Simulation summary

r²SCAN with spin–orbit coupling run on GeNb3S6 [P63/mcm], holes in the valence band (remark: The undoped crystal's own electrons and holes change the coefficient by 10 μV/K or more up to 10²¹ per cm³ at 300 K, up to 10²¹ at 600 K and up to 10²¹ at 900 K, and the second set's often at heavier doping and lower temperature too. Those values hang on the overlap, and on giving electrons and holes the same relaxation time. r2SCAN can close a real gap. HSE06 gives these bands no gap) finished: thermopower S with 1e+18 carriers/cm³ at 900 K = 38 μV K⁻¹, thermopower S with 1e+19 carriers/cm³ at 900 K = 37 μV K⁻¹, thermopower S with 1e+20 carriers/cm³ at 900 K = 37 μV K⁻¹, thermopower S with 1e+21 carriers/cm³ at 900 K = 31 μV K⁻¹
r2SCAN meta-GGA run on PdAu6 [P4/mmm] finished: a-axis lattice constant = 3.994 Å, length of lattice vector c = 8.094 Å
r²SCAN+rVV10 run on C10H10Cl2HgN6O2 [P-1], at 1.5 GPa finished: directionally averaged hole effective mass (harmonic mean) = 1.467 m_0
r²SCAN+D3(BJ) run on zinc metastannate, two-dimensional crystal, two layers, parallel, O over Zn finished: a-axis lattice constant = 3.254 Å, mean distance to the closest neighbouring atom = 2.017 Å, height difference Δz between the highest and lowest atoms = 11.14 Å, spacing d between monolayer centers in the bilayer = 6.820 Å
r²SCAN+rVV10 run on C25H31O2Rh [P1] finished: Pugh ratio (K/G) = 1.91, longitudinal sound velocity = 3.69 km s⁻¹, transverse sound velocity = 2.05 km s⁻¹, v_m = 2.28 km s⁻¹, characteristic Debye temperature Θ = 334 K, theoretical minimum κ_L = 1.0 W m⁻¹ K⁻¹
r2SCAN meta-GGA run on PdGe2 [Fm-3m] finished: vibrational free energy F_vib at T = 50 K = 23 meV per atom, vibrational free energy F_vib at T = 100 K = 17 meV per atom, vibrational free energy F_vib at T = 200 K = -8 meV per atom, vibrational free energy F_vib at T = 298 K = -45 meV per atom, vibrational free energy F_vib at T = 600 K = -201 meV per atom, vibrational free energy F_vib at T = 1000 K = -467 meV per atom
r2SCAN meta-GGA run on Ti2VAl [P4/mmm] (remark: metallic, and in good metals electrons carry most of the heat) finished: Pugh ratio (K/G) = 2.49, longitudinal sound velocity = 6.53 km s⁻¹, transverse sound velocity = 3.34 km s⁻¹, v_m = 3.74 km s⁻¹, characteristic Debye temperature Θ = 443 K, theoretical minimum κ_L = 1.2 W m⁻¹ K⁻¹
r2SCAN meta-GGA run on MgZr2Ta [Pmmm] finished: mean Bader charge on zirconium atoms = 0.31 e, mean Bader charge on tantalum atoms = -1.34 e